With Stillinger-Weber (force field), we obtain for Cd2SSe (P63mc) a volume of the conventional unit cell of 209.9 Å³ and a number of formula units Z of 2. With r2SCAN, we obtain for YCu3S3 (R-3) a volume of the conventional unit cell (hexagonal axes, Z = 6) of 733.7 Å³. With PET-OMAD-S (machine-learned potential), we obtain for La2Y2Hf3 (Amm2) a volume of the conventional unit cell (28 atoms) of 752.4 Å³. Calculations on InAlSb2 (R3m) with vdW-DF yield a volume of the conventional unit cell (hexagonal axes, 12 atoms) of 421.2 Å³ and a volume per atom of 35.10 Å³. With PBEsol, we obtain for ThCr2Si2-type SmCo2Si2 a volume of the conventional unit cell of 146.4 Å³, a number of atoms in the cell of 10 and a volume per atom of 14.64 Å³. Calculations on WZrSe4 (P-6m2) with GFN1-xTB (tight binding) yield a volume of the conventional unit cell of 127.7 Å³, a number of atoms in the cell of 6 and a volume per atom of 21.29 Å³. With SevenNet-0 (machine-learned potential), we obtain for Nd2Ni2Al (Immm) a volume of the conventional unit cell of 202.8 Å³ and a number of atoms in the cell of 10. With r²SCAN+U, we obtain for KFeMo2O8 (P-3m1) a volume of the conventional unit cell of 198.2 Å³, a number of formula units Z of 1 and a volume per atom of 16.52 Å³. With HSE06, we obtain for NaAgLu2Te4 (R3m) a volume of the conventional unit cell (hexagonal axes) of 748.6 Å³ and a number of formula units Z of 3. Calculations on Cd2Hg2SeS3 (C2) with LDA yield a volume of the conventional unit cell of 405.6 Å³ and a number of atoms in the cell of 16. Calculations on Ru9Ni (P-6m2) with PBEsol yield a volume of the conventional unit cell (10 atoms) of 130.8 Å³. With LDA, we obtain for Tl2ZrBr6 (C2/m) a volume of the conventional unit cell (18 atoms) of 527.4 Å³.